LaCo2C2 (space group I4/mmm, no. 139); r2SCAN; resistivity × MFP, worst axis: 17.3 ×10⁻¹⁶ Ω m²
CaCoNb2N4 (space group Cmcm, no. 63); r2SCAN; resistivity × MFP, worst axis: 304 ×10⁻¹⁶ Ω m²
Sc2Ni2Zn (space group Immm, no. 71); r2SCAN; resistivity × MFP, worst axis: 23.1 ×10⁻¹⁶ Ω m²
Cu5ZnGe (space group Cmmm, no. 65); r2SCAN; resistivity × MFP, worst axis: 12.9 ×10⁻¹⁶ Ω m²
MgTiAuIn (space group P4mm, no. 99); r2SCAN; resistivity × MFP, worst axis: 31.9 ×10⁻¹⁶ Ω m²
Sr3In3Al2 (space group Cmcm, no. 63); r2SCAN; resistivity × MFP, worst axis: 87.8 ×10⁻¹⁶ Ω m²
Sc3InO (space group Imma, no. 74); r2SCAN; resistivity × MFP, worst axis: 47.1 ×10⁻¹⁶ Ω m²
CeIr3B2 (space group P6/mmm); r2SCAN; resistivity × MFP, worst axis: 31.5 ×10⁻¹⁶ Ω m²; spin polarisation of the current: -29 %
1T-NbSe2 (space group P-3m1); r2SCAN+rVV10; resistivity × MFP, worst axis: 33.7 ×10⁻¹⁶ Ω m²
NbRuP (space group Pnma, no. 62); r2SCAN; resistivity × MFP, worst axis: 66.5 ×10⁻¹⁶ Ω m²
Ag2Mn3O8 (space group C2/m, no. 12); r2SCAN+U; resistivity × MFP, worst axis: 126 ×10⁻¹⁶ Ω m²; spin polarisation of the current: 100 %
Ta6VPd (space group I4/mmm, no. 139); r2SCAN; resistivity × MFP, worst axis: 19.6 ×10⁻¹⁶ Ω m²
Cu3Si2 (space group R-3m, no. 166); r2SCAN; resistivity × MFP, worst axis: 16.4 ×10⁻¹⁶ Ω m²
Ba8MgZn2 (space group C2/m, no. 12); r2SCAN; resistivity × MFP, worst axis: 75.5 ×10⁻¹⁶ Ω m²; spin polarisation of the current: 14 %
ZrPdSi (space group P21/m, no. 11); r2SCAN; resistivity × MFP, worst axis: 66.6 ×10⁻¹⁶ Ω m²
La3PtCu (space group P-1, no. 2); r2SCAN; resistivity × MFP, worst axis: 43.3 ×10⁻¹⁶ Ω m²; spin polarisation of the current: 18 %
NiAs-type NiBi (space group P63/mmc); r2SCAN; resistivity × MFP, worst axis: 11.5 ×10⁻¹⁶ Ω m²
Ti3Ni12Ga (space group P-6m2, no. 187); r2SCAN; resistivity × MFP, worst axis: 33.0 ×10⁻¹⁶ Ω m²; spin polarisation of the current: -1 %
LaCo2Cu (space group Pmmn, no. 59); r2SCAN; resistivity × MFP, worst axis: 65.5 ×10⁻¹⁶ Ω m²
La6P2N (space group P21/c, no. 14); r2SCAN+rVV10; resistivity × MFP, worst axis: 51.2 ×10⁻¹⁶ Ω m²; spin polarisation of the current: -12 %
Au2SnAs (space group R-3m); r2SCAN; resistivity × MFP, worst axis: 11.9 ×10⁻¹⁶ Ω m²
La2CrN3 (space group Immm, no. 71); r2SCAN; resistivity × MFP, worst axis: 488 ×10⁻¹⁶ Ω m²
ordered Ta0.5Nb0.5Au (space group Cmm2, no. 35); r2SCAN; resistivity × MFP, worst axis: 13.7 ×10⁻¹⁶ Ω m²
YAu8Al4 (space group I4/mmm, no. 139); r2SCAN; resistivity × MFP, worst axis: 16.8 ×10⁻¹⁶ Ω m²
La2MgRh4Ga3 (space group P-4m2, no. 115); r2SCAN; resistivity × MFP, worst axis: 25.9 ×10⁻¹⁶ Ω m²
RhPt9In2 (space group P4/mmm, no. 123); r2SCAN; resistivity × MFP, worst axis: 14.2 ×10⁻¹⁶ Ω m²; spin polarisation of the current: 6 %
BaAgAu2In (space group I-4m2, no. 119); r2SCAN; resistivity × MFP, worst axis: 22.1 ×10⁻¹⁶ Ω m²
BaPd2Si (space group Cmcm, no. 63); r2SCAN; resistivity × MFP, worst axis: 114 ×10⁻¹⁶ Ω m²
Ti4Ni15Pd (space group P4/mmm, no. 123); r2SCAN; resistivity × MFP, worst axis: 63.5 ×10⁻¹⁶ Ω m²; spin polarisation of the current: 17 %
Sr3PdIn3Ge2 (space group P-62m); r2SCAN; resistivity × MFP, worst axis: 29.9 ×10⁻¹⁶ Ω m²
PdAgAu (space group C2/m); r2SCAN; resistivity × MFP, worst axis: 16.2 ×10⁻¹⁶ Ω m²
Ca2MnRhO6 (space group P21/m, no. 11); r2SCAN+U; resistivity × MFP, worst axis: 79.6 ×10⁻¹⁶ Ω m²; spin polarisation of the current: 100 %